{"formula": "IrSm2NaO6", "sg": "P21/c, No. 14", "xc": "r2SCAN", "mean Bader charge (Na) [e]": 0.86, "mean Bader charge (Sm) [e]": 2.21, "mean Bader charge (Ir) [e]": 1.99, "mean Bader charge (O) [e]": -1.21}
{"formula": "GdNaGeO4", "sg": "Pnma, No. 62", "case": "temperature: 600 K", "xc": "r2SCAN", "median free path (heat carriers) [nm]": 13, "median speed (heat carriers) [km/s]": 2.5, "median lifetime (heat carriers) [ps]": 5.0}
{"formula": "B-Nb2O5", "case": "substitutional Sn impurity at the Nb site", "xc": "DD-RSH-CAM", "remark": "further charges may be stable", "emission width at 300 K (electron capture at charge 0) [eV]": 0.79}
{"formula": "Ti2CrMnIr2Al2", "sg": "P-4m2", "xc": "r2SCAN", "magnetic moment [μB/atom]": 0.0}